{"formula": "CdSnSe2", "sg": "R-3m", "xc": "GGA-PBEsol", "ΔE_f [eV per atom]": -0.45}
{"formula": "VTcB₂", "sg": "#109", "xc": "r²SCAN", "ΔE_f [eV per atom]": -0.69}
{"formula": "antimony trifluoride (SbF₃)", "sg": "#173", "xc": "r²SCAN+rVV10", "ΔE_f [eV per atom]": -2.47, "experiment": "SbF3 (Ama2): formation enthalpy = -899.4 kJ/mol"}
{"formula": "Cs₂LiSbBr₆", "sg": "#225", "xc": "r²SCAN+rVV10", "ΔE_f [eV per atom]": -1.49}